DFT results

r2SCAN with HSE06 band edges run on SnSrO3 (space group Imma, No. 74), H_i (remark: The perfect crystal gains by a distortion that a defect or a carrier set off in another calculation, so it is probably unstable at 0 K, and these numbers are for the undistorted form) finished: transition level above valence band (+1/0) = 3.45 eV, transition level below conduction band (+1/0) = 0.02 eV
HSE run on Tl3AsSe3 (space group R3m, No. 160), at a pressure of 0.5 GPa finished: computed band gap = 1.3 eV; vs lab value: Tl3AsSe3 (R3m) at ambient pressure: band gap 1.3 eV
r2SCAN+rVV10 run on (010)-oriented ScMnBa2S5 surface (space group Cmc2_1, No. 36), top layer S, then S and Mn finished: surface energy = 0.6 J/m2
r2SCAN+rVV10 run on FeNi3(110) on a PbSe(110) substrate (remark: this method failed a lab check: work of separation) finished: work of separation = 2.07 J/m²
r²SCAN run on Al2ScN3 (space group Cmc2_1, No. 36) finished: electronic permittivity = 5.02, lowest optical vibration at Γ = 217 cm⁻¹, highest vibration at Γ, with the longitudinal shift = 867 cm⁻¹
r2SCAN+rVV10 run on CsErZnSe3 (space group Cmcm), at 600 K finished: median speed (heat carriers along the worst direction) = 1.1 km/s, median lifetime (heat carriers along the worst direction) = 8.4 ps
r²SCAN run on amorphous Sb39Ge9Se52 (remark: a learned potential made the glass) finished: static dielectric constant = 25.747
rev-vdW-DF2 run on LiTlBr2Cl2 (space group Cm), 1 + 1 superlattice finished: mean distance from Cl to its 3 nearest neighbours = 2.627 Å, mean distance from Br to its 3 nearest neighbours = 2.793 Å
r²SCAN run on IrSc6O12 (space group R-3, No. 148) finished: highest phonon frequency = 760 cm-1, mean phonon frequency = 374 cm-1, Debye temperature of the mean phonon frequency = 717 K, widest phonon gap = 9 cm-1, zero point energy = 69.5 meV/atom, isochoric specific heat at 298 K = 0.546 J/(g K)
r²SCAN run on orthorhombic LaGaO3 (space group Pnma), +1.5% biaxial strain in the (001) plane (remark: without LO-TO splitting) finished: highest zone-center phonon frequency = 683 cm-1
r²SCAN run on AlPdCsF6 (space group Pnma, No. 62) finished: mean on site force constant (Cs) = 25 N/m, mean on site force constant (Pd) = 230 N/m, mean on site force constant (Al) = 390 N/m, mean on site force constant (F) = 134 N/m
r²SCAN run on Al5Ni2Sr (space group Immm, No. 71) finished: resistivity times mean free path along worst axis = 20.3 ×10⁻¹⁶ Ω m²